{"compound": "rhombohedral LiRhO2(0001) on a monoclinic BiVO4(110) substrate, fit 2", "method": "r2SCAN+rVV10", "interfacial work of separation [J/m^2]": 1.31, "smallest cross-interface atomic separation [Å]": 1.85, "interfacial dipole energy [eV]": -1.57}
{"compound": "AuS", "space_group": "#12", "method": "r2SCAN+rVV10", "effective electron mass at 29° to the ab-plane normal [m₀]": 0.22, "electron effective mass along the b axis [m₀]": 0.24, "effective mass m_n* for electrons 29° away from the a axis [m₀]": 3.0}
{"compound": "CaHg3", "space_group": "P63/mmc", "method": "Eliashberg theory (on r2SCAN's linear response, with PBEsol's spin-orbit correction)", "electron–phonon coupling constant times mean square phonon energy [meV²]": 38.4, "logarithmic moment ω_log of the Eliashberg spectral function at the r2SCAN level, after any spin-orbit correction [meV]": 4.9}
{"compound": "LaRhSn3", "space_group": "I4mm", "method": "r2SCAN meta-GGA", "formation enthalpy [eV/atom]": -0.70}
{"compound": "BeFeSi", "space_group": "I4mm", "method": "SevenNet-l3i5+D3(BJ) (machine-learned potential)", "formation enthalpy [eV/atom]": -0.44}
{"compound": "MoSr3O6", "space_group": "#12", "method": "PBEsol+U", "optical absorption threshold at 10 per micron [eV]": 3.257, "optical reflectivity at a wavelength of 589 nm [%]": 17.07, "n at 589 nm": 2.408, "extinction coefficient k at 589 nm": 0.000, "n at 193 nm": 2.491, "extinction coefficient k at 193 nm": 0.524}
{"compound": "Al3AgMg", "space_group": "#11", "method": "r2SCAN meta-GGA", "average partial charge on magnesium by Bader partitioning [e]": 1.56, "average partial charge on silver by Bader partitioning [e]": -2.01, "average partial charge on aluminum by Bader partitioning [e]": 0.15}
{"compound": "AlLiK2H6", "space_group": "#166", "system": "Ba(K) center, 6c site (0, 0, 0.13), in equilibrium with the host's decomposition products", "method": "r2SCAN with HSE06 band edges", "midgap formation energy [eV]": -0.21}
{"compound": "Pu4Cl5F4", "space_group": "#87", "method": "r2SCAN meta-GGA", "Pu-projected spin moment magnitude from a calculation with spin-orbit coupling [Bohr magnetons]": 4.81, "total spin magnetization with SOC [μB per formula unit]": 22.45}
{"compound": "MgCaSrP2", "space_group": "#36", "method": "HSE06 + spin-orbit coupling", "relaxation-time-normalized electrical conductivity of the undoped crystal parallel to the a axis at 900 K [×10¹⁸ per Ω m s]": 0.00014, "σ_b/τ (undoped, 900 K) [×10¹⁸ per Ω m s]": 3.8e-05, "undoped conductivity σ along lattice vector c divided by scattering time τ at 900 K [×10¹⁸ per Ω m s]": 8.8e-05}
{"compound": "Zn3Au4Sc", "space_group": "#123", "method": "r2SCAN meta-GGA", "compression modulus [GPa]": 124}
{"compound": "PbNi2Er2", "space_group": "#65", "method": "r2SCAN meta-GGA", "spectral width of the hyperbolic regime [eV]": 0.00, "mean imaginary part of the interband dielectric function from 800 to 2500 nm": 30}